First-principles data

crystal & symmetry & system & method & average electron effective mass [mₑ] \\
\hline
zinc diselenite (ZnSe$_{2}$O$_{5}$) & C2/c, monoclinic & - & r2SCAN & 1.60 \\
Ba3CdSi2O8 & P-3m1 & - & r2SCAN & 0.47 \\
Ba$_{2}$GeBr$_{6}$ & P2$_{1}$/c, monoclinic & - & r2SCAN+rVV10 & 1.20 \\
aluminium vanadate (AlVO$_{4}$) & F$\bar{4}$3m, cubic & - & TASK & 4.09 \\
Hg$_{2}$Mg$_{3}$S$_{5}$ & I$\bar{4}$m2, tetragonal & cell parameters taken from Mg$_{3}$Hg$_{2}$Se$_{5}$ & r2SCAN & 0.21 \\
LuY$_{2}$F$_{3}$Br$_{6}$ & C2/m, monoclinic & - & rVV10 & 0.69 \\
Sr$_{5}$SiSb$_{2}$ & Pnma, orthorhombic & - & r2SCAN+rVV10 & 0.82 \\
Mg2SnO4 & I-42d & - & r2SCAN & 0.34 \\
Sn$_{3}$P$_{4}$ & P$\bar{4}$3m, cubic & - & mTASK & 0.33 \\
WZrMn$_{2}$O$_{8}$ & Cmmm, orthorhombic & - & r2SCAN+U & 1.30 \\
scandium dioxide (ScO$_{2}$) & C2/m, monoclinic & (001) in-plane biaxial strain of -2.4% & HSE12 & 1.42 \\
CdAgPO$_{4}$ & I$\bar{4}$, tetragonal & - & TASK & 0.46 \\
PtSr$_{2}$H$_{4}$ & I4/mmm, tetragonal & - & N12-SX & 0.34 \\
wadeite-type HfK$_{2}$Si$_{3}$O$_{9}$ & - & - & r2SCAN & 0.49 \\
AuCuRb$_{2}$F$_{8}$ & Immm, orthorhombic & - & r2SCAN & 4.20 \\
Dy$_{2}$LaRb$_{3}$Te$_{6}$ & C2/m, monoclinic & - & r2SCAN+rVV10 & 0.53 \\
C13H19NO & Cc & - & r2SCAN+rVV10 & 1.90 \\
Cs$_{3}$GeTe$_{3}$ & C2/c, monoclinic & - & r2SCAN+rVV10 & 0.73 \\
Sm(IO3)3 & P21/c & - & r2SCAN & 4.00 \\
C$_{7}$H$_{6}$N$_{4}$O$_{4}$ & P$\bar{1}$, triclinic & - & r2SCAN+rVV10 & 4.20 \\
BiPm$_{2}$Na$_{3}$Te$_{6}$ & C2/m, monoclinic & - & r2SCAN+rVV10 & 0.76 \\
V$_{2}$ZnCaO$_{6}$ & P$\bar{1}$, triclinic & - & r2SCAN+U & 5.70 \\
HfBaSb$_{2}$O$_{8}$ & C2/m, monoclinic & (001) in-plane biaxial strain of +1.5% & PBEsol & 0.45 \\
W$_{2}$MnSe$_{2}$S$_{4}$ & Pc, monoclinic & - & r2SCAN+rVV10 & 3.90 \\